Calculated properties

| compound | system | functional | remark | dopant-induced shift of the electron Schottky barrier [eV] |
|---|---|---|---|---|
| Bi-doped MoSi2(110)/Si(001) interface (Bi on Si site) | 2D concentration of 1.12×10¹⁴ atoms per cm² | r²SCAN | a nearly equal site gives another shift; an idealized interface; this method failed its lab check | -0.09 |
| Ga-doped Er3Si5(0001)/Si(111) interface (Ga on Si site) | 2D concentration of 1.3×10¹⁴ atoms per cm² | HSE06 | a nearly equal site gives another shift; a coarse k-mesh; an idealized interface; the same calculation in r2SCAN failed its lab check | 0.24 |
| Ge_Si at the C54-TiSi2(311)/Si(111) interface | 2D concentration of 1.3×10¹⁴ atoms per cm² | r²SCAN | an idealized interface; this method failed its lab check | -0.01 |
| B_Si substitutional impurity at the PtSi(001)∥Si(001) interface | 2D concentration of 0.84×10¹⁴ atoms per cm² | r²SCAN | another sort of site lies lower; the Fermi level reaches a band edge; an idealized interface; this method failed its lab check | 0.01 |
| Sn substituting for Ga at the Pt(001)/GaAs(001) interface | 2D concentration of 0.78×10¹⁴ atoms per cm² | r²SCAN | an idealized interface; this method failed its lab check on Si and Ge | 0.08 |